{"formula": "Br9 Ca1 Cr2 Rb3", "sg": "P-3m1", "xc": "r²SCAN+U+rVV10", "atomic volume [Å^3/atom]": 31}
{"formula": "ScCrTe4", "sg": "Imma", "xc": "r²SCAN+rVV10", "average atomic basin volume of scandium from Bader analysis [Å³]": 11.4, "average atomic basin volume of chromium from Bader analysis [Å³]": 12.3, "average atomic basin volume of tellurium from Bader analysis [Å³]": 36.6}
{"formula": "amorphous Co0.57Ta0.18P0.25", "xc": "r2SCAN", "remark": "a learned potential made the glass", "ρ [g/cm³]": 10.2}
{"formula": "Ga1 Mn1 O5 Sr2", "sg": "Fmmm", "xc": "r2SCAN", "Néel transition temperature [K]": 188}
{"formula": "As1 Co1 Hf1", "sg": "Pnma", "xc": "r²SCAN + spin-orbit coupling", "remark": "The undoped crystal's own electrons and holes change the coefficient by 10 μV/K or more up to 10²¹ per cm³ at 300 K, up to 10²¹ at 600 K and up to 10²¹ at 900 K, and the second set's often at heavier doping and lower temperature too. Those values, of which some even have their sign reversed, hang on the overlap, and on giving electrons and holes the same relaxation time. r2SCAN can close a real gap. HSE06 gives these bands no gap", "intrinsic electrical conductivity in the a direction divided by the relaxation time at 300 K [×10¹⁸ per Ω m s]": 9.0, "intrinsic electrical conductivity in the a direction divided by the relaxation time at 600 K [×10¹⁸ per Ω m s]": 11, "intrinsic electrical conductivity in the a direction divided by the relaxation time at 900 K [×10¹⁸ per Ω m s]": 14, "intrinsic σ/τ along b at 300 K [×10¹⁸ per Ω m s]": 17, "intrinsic σ/τ along b at 600 K [×10¹⁸ per Ω m s]": 27, "intrinsic σ/τ along b at 900 K [×10¹⁸ per Ω m s]": 37}
{"formula": "Ta4CN3", "sg": "Pm-3m", "case": "(221) surface, ending in 2 Ta (out of Ta2CN) over Ta2N2", "xc": "r2SCAN", "workfunction [eV]": 4.4}
{"formula": "BaSi2O5", "sg": "C2/c", "xc": "r2SCAN", "root-mean-square displacement of barium atoms along a at 298 K [angstrom]": 0.100, "b-axis RMS displacement of Ba at 298 K [angstrom]": 0.107, "square root of the c-axis mean-square displacement (MSD) of Ba at 298 K [angstrom]": 0.091, "root-mean-square displacement of silicon atoms along a at 298 K [angstrom]": 0.081, "b-axis RMS displacement of Si at 298 K [angstrom]": 0.084, "square root of the c-axis mean-square displacement (MSD) of Si at 298 K [angstrom]": 0.082}
{"formula": "film of tetragonal NbP(001) on antiperovskite Ti3InN(100)", "xc": "r²SCAN+rVV10", "shortest interatomic distance across the interface [angstrom]": 2.19}
{"formula": "K2 O6 P2 Sr1", "sg": "C2/m", "xc": "r2SCAN", "Sr quadrupolar coupling magnitude [MHz]": 13.8, "highest-frequency Sr NQR line [MHz]": 2.30, "electric field gradient V_zz at P [×10²¹ V/m²]": -0.72, "asymmetry parameter of the electric field gradient at P": 0.36}
{"formula": "Ag1 Al2 Pt1 Ti2", "sg": "P-6m2", "xc": "r2SCAN", "average titanium spin moment with its induced spin polarisation included [μB]": 0.91}
{"formula": "Nd(NH2SO3)3·2H2O", "sg": "P-1", "xc": "r²SCAN+rVV10", "remark": "4f levels left out", "exfoliation energy [meV/Å^2]": 30.7, "layer exfoliation energy (ΔE_exf) [meV atom⁻¹]": 39, "exfoliation energy of the unrelaxed monolayer [meV/Å^2]": 38.5, "ionization potential of the 2D sheet [eV]": 7.09}
{"formula": "trigonal MgAl2C2(10-11)/monoclinic HfO2(10-1) heterointerface", "xc": "r²SCAN+rVV10 with HSE06 band edges", "valence band discontinuity ΔE_v (positive if higher in MgAl2C2) [eV]": 3.15, "conduction band discontinuity ΔE_c (positive if higher in MgAl2C2) [eV]": 0.0106}
{"formula": "Cs1 Li1 Sb1 Tl1", "sg": "R3m", "xc": "r²SCAN shifted to the HSE06 gap + spin-orbit coupling", "calculated absorption onset energy minus bandgap [eV]": 0.31, "direct absorption onset at α = 10 μm⁻¹ [eV]": 1.48, "linear absorption coefficient (direct transitions, 589 nm) [per μm]": 25, "η_max of an ideal 0.5 μm thick solar cell (direct transitions only) [%]": 14.7}
{"formula": "Fe1 Nb1 Ti2 V2", "sg": "C2/m", "xc": "HSE12s", "remark": "doubtful: the average over energy may be far from the value at the Fermi level itself, and can even change the other way", "DOS within ~0.2 eV of E_F [states/eV per atom]": 0.483}
{"formula": "Ta2Ag", "sg": "P4/nmm", "xc": "PBEsol", "DOS within ~0.2 eV of E_F [states/eV per atom]": 0.638, "Voigt–Reuss–Hill shear modulus [GPa]": 65.62, "aggregate Young's modulus Y (VRH) [GPa]": 176.3, "elastic stiffness constant C11 [GPa]": 252.1, "elastic stiffness constant C12 [GPa]": 162.9, "elastic stiffness constant C13 [GPa]": 151.1}
{"formula": "amorphous Hf0.61Al0.24Ti0.1La0.05O1.86", "xc": "r2SCAN", "remark": "a learned potential made the glass", "static dielectric constant": 16.922}
{"formula": "Au2 La3 N1", "sg": "Cmcm", "case": "wavelength: 633, thickness: 10", "xc": "PBEsol", "mean absorption cross section per unit volume of a small sphere in water at wavelengths from 400 to 700 nm [μm² per μm³]": 24.8, "mean absorption cross section per unit volume of a small sphere in water at wavelengths from 700 to 1350 nm [μm² per μm³]": 7.2, "mean imaginary relative permittivity ε″ due to interband transitions in the 800–2500 nm range": 33.9}
{"formula": "Au6 Mg1 Sc5", "sg": "Immm", "xc": "r2SCAN", "3d-projected local density of states at the Fermi level per eV per scandium atom": 0.75, "5d-projected local density of states at the Fermi level per eV per gold atom": 0.084}
{"formula": "K2 Mn1 Te4 U1", "sg": "P2/m", "xc": "HSE06", "calculated smallest valence-to-conduction band separation at the same k-point [eV]": 1.38}
{"formula": "CoBr2", "sg": "P-3m1", "xc": "MS2, Reuss's bound, as under hydrostatic pressure", "bulk modulus B_0 [GPa]": 6, "lab value": "bulk modulus 24.9 GPa"}
{"formula": "Bi2Te1.133Se1.867", "sg": "R-3m", "case": "random alloy", "xc": "r²SCAN+rVV10", "mixing energy [meV atom⁻¹]": 14.2, "enthalpic interaction parameter [eV per shared site]": 0.100, "mass density [g/cm³]": 7.49, "relative volume deviation from Vegard's law [%]": 0.7}
{"formula": "Cu2 Mg1 O4", "sg": "I41/a", "case": "at 300 K", "xc": "r2SCAN", "phonon thermal conductivity (κ_ph) [W/(m K)]": 6.1, "κ_L (isotopically pure) [W/(m K)]": 6.1, "κ_lat (grain size 100 nm) [W/(m K)]": 4.6, "lattice heat diffusivity [mm²/s]": 1.9, "isochoric heat capacity per unit volume [MJ/(m³ K)]": 3.21, "anharmonic linewidth/frequency (heat-capacity-weighted, %)": 2.2}
{"formula": "N2 Si1 Ti4 Zn1", "sg": "P-6m2", "xc": "r2SCAN", "electric field gradient V_zz at Zn [×10²¹ V/m²]": -9.26, "asymmetry parameter of the electric field gradient at Zn": 0.00, "Zn quadrupolar coupling magnitude [MHz]": 27.3, "highest-frequency Zn NQR line [MHz]": 8.20, "electric field gradient V_zz at Si [×10²¹ V/m²]": -7.88, "asymmetry parameter of the electric field gradient at Si": 0.00}
{"formula": "wurtzite-derived Zn2PN3", "xc": "r2SCAN", "1D RMS atomic displacement (N, 0 K) [pm]": 4.9, "1D RMS atomic displacement (N, 300 K) [pm]": 6.3, "1D RMS atomic displacement (P, 0 K) [pm]": 3.6, "1D RMS atomic displacement (P, 300 K) [pm]": 5.1, "1D RMS atomic displacement (Zn, 0 K) [pm]": 4.0, "1D RMS atomic displacement (Zn, 300 K) [pm]": 7.0}